Calculated properties

monoclinic Au2 S2 Sb1 [C2/m, No. 12], electron transport by HSE06+SOC => Seebeck coefficient at 600 K (doping 1e+18 per cm³) -548 μV/K, Seebeck coefficient at 600 K (doping 1e+19 per cm³) -349 μV/K, Seebeck coefficient at 600 K (doping 1e+20 per cm³) -155 μV/K
monoclinic ordered Cd0.5Zn0.5Te [Cm, No. 8], hole carriers by r2SCAN+SOC => Seebeck coefficient at 600 K (doping 1e+18 per cm³) 551 μV/K, Seebeck coefficient at 600 K (doping 1e+19 per cm³) 357 μV/K, Seebeck coefficient at 600 K (doping 1e+20 per cm³) 185 μV/K, Seebeck coefficient at 600 K (doping 1e+21 per cm³) 59 μV/K
orthorhombic Au2 Se4 Sn1 Sr1 [I222, No. 23], electron transport by HSE06+SOC => Seebeck coefficient at 600 K (doping 1e+18 per cm³) -520 μV/K, Seebeck coefficient at 600 K (doping 1e+19 per cm³) -329 μV/K, Seebeck coefficient at 600 K (doping 1e+20 per cm³) -180 μV/K, Seebeck coefficient at 600 K (doping 1e+21 per cm³) -90 μV/K
low-cristobalite aluminum phosphate, electron transport by r2SCAN+SOC => Seebeck coefficient at 600 K (doping 1e+18 per cm³) -506 μV/K, Seebeck coefficient at 600 K (doping 1e+19 per cm³) -310 μV/K, Seebeck coefficient at 600 K (doping 1e+20 per cm³) -133 μV/K
hexagonal B2 Ir3 Tb1 [P6/mmm, No. 191], hole carriers by HSE06 => Seebeck coefficient at 600 K (doping 1e+18 per cm³) -10 μV/K, Seebeck coefficient at 600 K (doping 1e+19 per cm³) -10 μV/K, Seebeck coefficient at 600 K (doping 1e+20 per cm³) -10 μV/K, Seebeck coefficient at 600 K (doping 1e+21 per cm³) -9 μV/K
monoclinic As1 Ca2 O7 P1 [Cm, No. 8], electron transport by r2SCAN+SOC => Seebeck coefficient at 600 K (doping 1e+18 per cm³) -514 μV/K, Seebeck coefficient at 600 K (doping 1e+19 per cm³) -318 μV/K, Seebeck coefficient at 600 K (doping 1e+20 per cm³) -140 μV/K, Seebeck coefficient at 600 K (doping 1e+21 per cm³) -36 μV/K
orthorhombic GaTaO4 (gallium tantalate) [Cmmm, No. 65], hole carriers by HSE06+SOC => Seebeck coefficient at 600 K (doping 1e+18 per cm³) 658 μV/K, Seebeck coefficient at 600 K (doping 1e+19 per cm³) 460 μV/K, Seebeck coefficient at 600 K (doping 1e+20 per cm³) 266 μV/K, Seebeck coefficient at 600 K (doping 1e+21 per cm³) 110 μV/K
tetragonal Si1 Te4 Zn2 [I-42m, No. 121], electron transport by r2SCAN+SOC => Seebeck coefficient at 600 K (doping 1e+18 per cm³) -528 μV/K, Seebeck coefficient at 600 K (doping 1e+19 per cm³) -333 μV/K, Seebeck coefficient at 600 K (doping 1e+20 per cm³) -162 μV/K, Seebeck coefficient at 600 K (doping 1e+21 per cm³) -80 μV/K
hexagonal Al3 C3 Y1 [P63/mmc, No. 194], hole carriers by HSE06+SOC => Seebeck coefficient at 600 K (doping 1e+18 per cm³) 472 μV/K, Seebeck coefficient at 600 K (doping 1e+19 per cm³) 303 μV/K, Seebeck coefficient at 600 K (doping 1e+20 per cm³) 130 μV/K, Seebeck coefficient at 600 K (doping 1e+21 per cm³) 58 μV/K
cubic Bi1 Co1 Ti1 [F-43m, No. 216], electron transport by HSE06+SOC => Seebeck coefficient at 600 K (doping 1e+18 per cm³) -724 μV/K, Seebeck coefficient at 600 K (doping 1e+19 per cm³) -525 μV/K, Seebeck coefficient at 600 K (doping 1e+20 per cm³) -328 μV/K, Seebeck coefficient at 600 K (doping 1e+21 per cm³) -145 μV/K
monoclinic MgMo2O7 (magnesium dimolybdate) [P21/c, No. 14], hole carriers by r2SCAN+SOC (remark: The holes are so heavy that they may hop rather than move in bands, which the calculation assumes) => Seebeck coefficient at 600 K (doping 1e+18 per cm³) 836 μV/K, Seebeck coefficient at 600 K (doping 1e+19 per cm³) 638 μV/K, Seebeck coefficient at 600 K (doping 1e+20 per cm³) 440 μV/K, Seebeck coefficient at 600 K (doping 1e+21 per cm³) 241 μV/K
Ba3TeS2 [P-3m1], electrons by r2SCAN+SOC => Seebeck coefficient at 600 K (doping 1e+18 per cm³) -590 μV/K, Seebeck coefficient at 600 K (doping 1e+19 per cm³) -393 μV/K, Seebeck coefficient at 600 K (doping 1e+20 per cm³) -203 μV/K, Seebeck coefficient at 600 K (doping 1e+21 per cm³) -60 μV/K
pyrite FeS2 [Pa-3], electrons by r2SCAN+SOC (remark: The undoped crystal's own electrons and holes change the coefficient by 10 μV/K or more up to 10¹⁸ per cm³ at 900 K, and the second set's often at heavier doping and lower temperature too. Those values hang on the gap, and on giving electrons and holes the same relaxation time. r2SCAN usually makes a gap too narrow) => Seebeck coefficient at 600 K (doping 1e+18 per cm³) -479 μV/K, Seebeck coefficient at 600 K (doping 1e+19 per cm³) -285 μV/K, Seebeck coefficient at 600 K (doping 1e+20 per cm³) -116 μV/K
2H-molybdenum ditelluride [P63/mmc, No. 194], hole carriers by r2SCAN+SOC (remark: The undoped crystal's own electrons and holes change the coefficient by 10 μV/K or more up to 10¹⁹ per cm³ at 900 K, and the second set's often at heavier doping and lower temperature too. Those values, of which some even have their sign reversed, hang on the gap, and on giving electrons and holes the same relaxation time. r2SCAN usually makes a gap too narrow. HSE06 gives these bands a gap of 1.15 eV) => Seebeck coefficient at 600 K (doping 1e+18 per cm³) 679 μV/K, Seebeck coefficient at 600 K (doping 1e+19 per cm³) 489 μV/K, Seebeck coefficient at 600 K (doping 1e+20 per cm³) 294 μV/K, Seebeck coefficient at 600 K (doping 1e+21 per cm³) 124 μV/K
Li4P2S6 [P-3m1], electrons by r2SCAN+SOC => Seebeck coefficient at 600 K (doping 1e+18 per cm³) -666 μV/K, Seebeck coefficient at 600 K (doping 1e+19 per cm³) -468 μV/K, Seebeck coefficient at 600 K (doping 1e+20 per cm³) -275 μV/K, Seebeck coefficient at 600 K (doping 1e+21 per cm³) -107 μV/K
chalcopyrite CdSnAs2 [I-42d], holes by HSE06+SOC => Seebeck coefficient at 600 K (doping 1e+18 per cm³) 183 μV/K, Seebeck coefficient at 600 K (doping 1e+19 per cm³) 323 μV/K, Seebeck coefficient at 600 K (doping 1e+20 per cm³) 170 μV/K, Seebeck coefficient at 600 K (doping 1e+21 per cm³) 74 μV/K
rhombohedral Na3Rh(NO2)6 (sodium hexanitrorhodate(III)) [R-3m, No. 166], electron transport by r2SCAN+SOC (remark: The electrons are so heavy that they may hop rather than move in bands, which the calculation assumes) => Seebeck coefficient at 600 K (doping 1e+18 per cm³) -817 μV/K, Seebeck coefficient at 600 K (doping 1e+19 per cm³) -618 μV/K, Seebeck coefficient at 600 K (doping 1e+20 per cm³) -419 μV/K, Seebeck coefficient at 600 K (doping 1e+21 per cm³) -217 μV/K
monoclinic S1 Se1 Sn3 Te1 [P21/m, No. 11], hole carriers by r2SCAN+SOC (remark: The undoped crystal's own electrons and holes change the coefficient by 10 μV/K or more up to 10¹⁹ per cm³ at 600 K and up to 10¹⁹ at 900 K, and the second set's often at heavier doping and lower temperature too. Those values, of which some even have their sign reversed, hang on the gap, and on giving electrons and holes the same relaxation time. r2SCAN usually makes a gap too narrow. HSE06 gives these bands a gap of 0.54 eV) => Seebeck coefficient at 600 K (doping 1e+18 per cm³) 97 μV/K, Seebeck coefficient at 600 K (doping 1e+19 per cm³) 353 μV/K, Seebeck coefficient at 600 K (doping 1e+20 per cm³) 188 μV/K, Seebeck coefficient at 600 K (doping 1e+21 per cm³) 62 μV/K
farringtonite magnesium phosphate [P21/c, No. 14], hole carriers by r2SCAN+SOC (remark: The holes are so heavy that they may hop rather than move in bands, which the calculation assumes) => Seebeck coefficient at 600 K (doping 1e+18 per cm³) 837 μV/K, Seebeck coefficient at 600 K (doping 1e+19 per cm³) 638 μV/K, Seebeck coefficient at 600 K (doping 1e+20 per cm³) 440 μV/K, Seebeck coefficient at 600 K (doping 1e+21 per cm³) 242 μV/K
monoclinic ordered Zr0.5Ti0.5O2 [P2/c, No. 13], hole carriers by r2SCAN+SOC => Seebeck coefficient at 600 K (doping 1e+18 per cm³) 797 μV/K, Seebeck coefficient at 600 K (doping 1e+19 per cm³) 599 μV/K, Seebeck coefficient at 600 K (doping 1e+20 per cm³) 403 μV/K, Seebeck coefficient at 600 K (doping 1e+21 per cm³) 222 μV/K
hexagonal ordered Ba1.5Sr1.5SbN [P63/mmc, No. 194], hole carriers by HSE06+SOC => Seebeck coefficient at 600 K (doping 1e+18 per cm³) 474 μV/K, Seebeck coefficient at 600 K (doping 1e+19 per cm³) 284 μV/K, Seebeck coefficient at 600 K (doping 1e+20 per cm³) 133 μV/K
hexagonal Ba1 Ga1 O7 Sc1 Zn3 [P63mc, No. 186], hole carriers by r2SCAN+SOC => Seebeck coefficient at 600 K (doping 1e+18 per cm³) 814 μV/K, Seebeck coefficient at 600 K (doping 1e+19 per cm³) 615 μV/K, Seebeck coefficient at 600 K (doping 1e+20 per cm³) 417 μV/K, Seebeck coefficient at 600 K (doping 1e+21 per cm³) 219 μV/K
orthorhombic Ba3 Ga2 N4 [Pnna, No. 52], electron transport by HSE06+SOC => Seebeck coefficient at 600 K (doping 1e+18 per cm³) -463 μV/K, Seebeck coefficient at 600 K (doping 1e+19 per cm³) -269 μV/K, Seebeck coefficient at 600 K (doping 1e+20 per cm³) -107 μV/K
rhombohedral AgBiS2 (silver bismuth sulfide) [R-3m, No. 166], hole carriers by HSE06+SOC => Seebeck coefficient at 600 K (doping 1e+18 per cm³) 658 μV/K, Seebeck coefficient at 600 K (doping 1e+19 per cm³) 484 μV/K, Seebeck coefficient at 600 K (doping 1e+20 per cm³) 292 μV/K, Seebeck coefficient at 600 K (doping 1e+21 per cm³) 125 μV/K